First-principles data

We ran DFT (r2SCAN) on orthorhombic ErPS (Pnma) and found that its valence-band separation Ev1 − Ev2 is 0.00 eV.

We ran DFT (r2SCAN) on monoclinic CaPdSi (P21/c) and found that its plasma frequency ωp is 2.9 eV, its rms Fermi velocity √⟨v_F²⟩ is 0.41 ×10⁶ m/s, its D(EF) including both spins is 0.38 per eV per atom, its electron-phonon coupling strength is 0.53, its electron-phonon coupling parameter for transport is 0.52 and its λtr-weighted median phonon energy is 13 meV.